First-principles data

trigonal CoMnSeTe [P3m1] was studied in MACE-MPA-0 (machine-learned potential), where its unit cell volume (Z = 1) equals 74.62 Å³. hexagonal B7CNb4 [P-6m2] was studied in MS-B86bl, where its unit cell volume (Z = 1) equals 116.1 Å³ and its volume per atom equals 9.674 Å³. Sc5IrPt4 [P4/mmm] was studied in r²SCAN, where its conventional cell volume equals 174.9 Å³ and its number of formula units Z equals 1. NiPdAl2Pb2 [P-4m2] was studied in r²SCAN, where its unit cell volume (6 atoms) equals 118.9 Å³. Fe2SnGe [P-6m2] was studied in PET-OMat-S (machine-learned potential), where its unit cell volume equals 195.5 Å³ and its number of formula units Z equals 3. Within GGA-PBEsol, cubic ordered Mg0.75Cd0.25O [Pm-3m] is found to have a cell volume V of 84.93 Å³, a number of atoms in the cell of 8 and a volume per atom of 10.62 Å³. cubic CuLiMgPd [F-43m] was studied in r²SCAN, where its cell volume equals 227.7 Å³ and its number of formula units Z equals 4. rocksalt AlAs [Fm-3m] was studied in PET-OMat-S (machine-learned potential), where its unit cell volume equals 149.6 Å³ and its number of formula units Z equals 4. monoclinic CsF5Sn [C2/m] was studied in r²SCAN, where its unit cell volume (14 atoms) equals 253.8 Å³. MgCdTe2 [Cm] was studied in GGA-PBE, where its unit cell volume equals 1132 Å³ and its number of formula units Z equals 8. tetragonal Bi4CdGaSr2 [I-4m2] was studied in PET-OMAD-S (machine-learned potential), where its conventional cell volume equals 464.8 Å³ and its number of atoms in the cell equals 16. tetragonal GdRhSi3 [I4mm] was studied in r²SCAN, where its unit-cell volume equals 170.0 Å³ and its number of formula units Z equals 2. Within HSE, NaCdAs [Pnma] is found to have a unit cell volume of 274.4 Å³ and a number of atoms in the cell of 12. rhombohedral AlCoFe6 [R-3m] was studied in r²SCAN, where its cell volume V (hexagonal axes) equals 282.5 Å³ and its number of atoms in the cell equals 24. Within r2SCAN+rVV10, RbLiTlAsO4 [Cmc21] is found to have a cell volume V of 523.5 Å³ and a number of formula units Z of 4. cubic AuCu [Pm-3m] was studied in rSCAN, where its volume of the unit cell equals 29.27 Å³ and its number of atoms in the cell equals 2.